First-principles data

crystal	symmetry	method	states at the Fermi level per eV per atom of its element (Sc 3d)	states at the Fermi level per eV per atom of its element (Cu 3d)	states at the Fermi level per eV per atom of its element (Al 3p)
ScCuAl2	Cmcm, #63	r2SCAN	0.96	0.11	0.24